DFT results

At the r2SCAN+rVV10 shifted to the HSE06 gap level, C23H40N2O5 [P1] shows a 589 nm refractive index along an indicatrix axis inclined at 47° to b of 1.55, a refractive index at 589 nm at 40° to the c axis of 1.61 and a 589 nm refractive index along an indicatrix axis inclined at 43° to b of 1.65.
According to r2SCAN+rVV10, MnY₂Se₄ [Fd-3m] has a ΔE to next VB (same spin) of 0.00 eV.